Calculated properties

compound & symmetry & case & theory & result & measured \\
\hline
Y2WIr3 & P63/mmc & - & r2SCAN & incompressibility 203 GPa & - \\
Fe₂Ir₃ & R3̄m, #166 & - & r2SCAN & incompressibility 275 GPa & - \\
K₂PbP₄O₁₂ & I4̄, #82 & - & r2SCAN & average volume per atom 14.9 Å3/atom & - \\
monoclinic Ga₂O₃(100) on top of Ca₃WO₆(001) & - & - & r2SCAN+rVV10 & work per unit area to separate the interface into two free surfaces 1.44 J m-2; closest atomic contact across the interface 1.89 Å; interfacial dipole 1.70 eV & - \\
NaPbMoF₆ & P3̄1c, #163 & - & r2SCAN+U & width of the fully spin-polarized energy window below the VBM 1.76 eV; E_CBM(opposite spin) − E_CBM 0.15 eV & - \\
ordered Mg₀.₇₅Zn₀.₂₅Au & P4/mmm, #123 & - & r2SCAN & elastic tensor component C11 115 GPa; elastic tensor component C12 94.5 GPa; elastic tensor component C13 92.1 GPa; elastic tensor component C33 117 GPa; elastic tensor component C44 54.7 GPa; elastic tensor component C66 57.7 GPa & - \\
Sr3Pd2Sn4 & C2/m & - & r2SCAN & bare Drude plasma energy 2.35 eV; lowest bare plasma energy over all polarisations 2.02 eV; lowest plasmon excitation energy 11.99 eV; solar absorptance at zero transmittance 48 %; visible transmittance T_vis at a film thickness of 10 nm 21 %; bandwidth of hyperbolic dispersion 0.00 eV & - \\
beta-gallium(II) selenide & - & F-for-Se substitution & r2SCAN+rVV10 with HSE06 band edges & number of unpaired electrons in the +1 charge state 0.00; number of unpaired electrons in the 0 charge state 1; number of unpaired electrons in the -1 charge state 0.00 & - \\
SrAg₂F₄ & C2/m, #12 & - & r2SCAN & linear pressure coefficient of Eg -66.1 meV/GPa; theoretical ∂Eg/∂(ln V) 0.86 eV; theoretical direct-gap volume deformation potential aV 1.12 eV; inverse volume compressibility 13.0 GPa & - \\
ZnSnO₃ (zinc metastannate) & R3̄c, #167 & - & r2SCAN & elastic tensor component C11 361 GPa; elastic tensor component C12 172 GPa; elastic tensor component C13 123 GPa; elastic tensor component C33 233 GPa; elastic tensor component C44 86.9 GPa; elastic tensor component C14 -3.9 GPa & - \\
MnRhGe & Ima2, #46 & - & r2SCAN & shear elastic modulus 63.1 GPa; Young's modulus 167 GPa; Poisson coefficient 0.32; density 8.68 g cm⁻³; inverse volume compressibility 154 GPa; elastic anisotropy index Aᵁ 0.23 & - \\
CaNi2TeO6 & R3 & at 300 K & r2SCAN+U & a-axis phonon thermal conductivity κph 7.7 W/m-K; κph ∥ b 7.7 W/m-K; c-axis lattice thermal conductivity 7.0 W/m-K & - \\
β-gallium(II) sulfide & - & under uniaxial strain of -2.25% in the [0001] direction & LDA & elastic strain energy 1.408 meV/atom; uniaxial tensile stress (negative in compression) -0.790 GPa & - \\
Mn5Al & C2/m & - & r2SCAN & Drude plasma frequency 2.48 eV; r.m.s. Fermi speed 2.59 ×10⁵ m/s; bulk resistivity × electron mean free path 22.1 ×10⁻¹⁶ Ω m²; ħω_p,min 2.13 eV; largest principal plasma frequency 2.75 eV; resistivity scaling figure of merit ρλ for the best axis 18.5 ×10⁻¹⁶ Ω m² & - \\
K₂PdCl₄ (potassium palladium(II) chloride) & P4/mmm, #123 & - & r2SCAN+rVV10 and r2SCAN & electron Fröhlich parameter αe 4.15; conduction-band polaron binding energy 93 meV; αh 7.51; averaged LO-phonon energy ELO 21 meV & - \\
Ca12Al14O33 & I-4 & - & r2SCAN & Pugh's ratio B/G 1.96; compressional wave velocity 8.12 km s⁻¹; shear wave velocity 4.47 km s⁻¹; average speed of sound 4.99 km s⁻¹; Debye temperature 608 K; minimum lattice thermal conductivity κ_min 1.6 W/m-K & Ca12Al14O33 (I-43d): Debye temperature 604 K (calorimetric, electride C12A7:e-, most free O2- ions replaced by electrons, heat capacity) \\